Computed values

At the r²SCAN level, TiCoNiIr (Pmmm) shows a shear modulus of elasticity of 118 GPa, a Young's modulus of elasticity of 302 GPa, a Poisson's ratio (μ) of 0.28, a mass density of 11.8 g/cc, a bulk modulus B of 224 GPa and a Ranganathan–Ostoja-Starzewski anisotropy index of 0.63.

At the r2SCAN+rVV10 level, monoclinic BiSb7Te12 (C2/m) shows a shear modulus of elasticity of 19.8 GPa, a Young's modulus of elasticity of 49.0 GPa, a Poisson's ratio (μ) of 0.23, a mass density of 6.50 g/cc, a bulk modulus B of 28.3 GPa and a Ranganathan–Ostoja-Starzewski anisotropy index of 1.7.